We ran DFT-r2SCAN on monoclinic CuGaTeS (Cc, no. 9) (T = 300 K) and found that its phonon frequency below which 50% of the heat is carried is 37 1/cm and its phonon frequency below which 90% of the heat is carried is 63 1/cm.

When triclinic La5Mo2O12 (P1, no. 1) (T = 600 K) is calculated with r2SCAN+U, the phonon frequency below which 50% of the heat is carried is 51 1/cm and the phonon frequency below which 90% of the heat is carried is 139 1/cm.

When LaPO4 (P21/c) (at 300 K) is calculated with DFT-r2SCAN, the phonon frequency below which 50% of the heat is carried is 63 1/cm and the phonon frequency below which 90% of the heat is carried is 194 1/cm.

We ran DFT-r2SCAN on cubic YOF (F-43m, no. 216) (T = 300 K) and found that its phonon frequency below which 50% of the heat is carried is 106 1/cm and its phonon frequency below which 90% of the heat is carried is 312 1/cm.

When orthorhombic DyAsSe (Pnma, no. 62) (T = 600 K) is calculated with DFT-r2SCAN, the phonon frequency below which 50% of the heat is carried is 76 1/cm and the phonon frequency below which 90% of the heat is carried is 140 1/cm.

When Y3MnGaS7 (P63) (at 600 K) is calculated with DFT-r2SCAN, the phonon frequency below which 50% of the heat is carried is 42 1/cm and the phonon frequency below which 90% of the heat is carried is 101 1/cm.

We ran DFT-r2SCAN on monoclinic SnW2O8 (P2/c, no. 13) (T = 600 K) and found that its phonon frequency below which 50% of the heat is carried is 49 1/cm and its phonon frequency below which 90% of the heat is carried is 171 1/cm.

When hexagonal Nb5N6 (P63/mcm, no. 193) (T = 600 K) is calculated with DFT-r2SCAN, the phonon frequency below which 50% of the heat is carried is 137 1/cm and the phonon frequency below which 90% of the heat is carried is 263 1/cm.